DFT results

With r2SCAN+rVV10, we obtain for ScAlNb₂N₄ in P-3m1 a total spin moment of 0.00 μB per formula unit.
With r2SCAN meta-GGA, we obtain for brannerite-type ThTi₂O₆ a net moment of 0.00 μB/formula unit.
With r2SCAN meta-GGA, we obtain for CrCu₂ in I4/mmm a net moment of 0.00 μB/formula unit.
Calculations on Li₅AlSi₂ in Pmmn with GGA-PBE yield a magnetic moment of 0.00 μB/formula unit.
Calculations on Co3Ni8 in C2/m with DFT-LDA yield a magnetic moment of 9.83 μB per formula unit.
With r2SCAN+rVV10, we obtain for Zr₂CuGa₃ in Cm a magnetic moment per formula unit of 0.00 μB.
Calculations on NiOsTe₄ in P2₁/c with GGA-PBEsol yield a M_tot per f.u. of 0.00 Bohr magnetons.
With r2SCAN+U, we obtain for Fe₂Sc₂OF₁₀ in Fmmm a net magnetic moment of 0.00 μB per formula unit.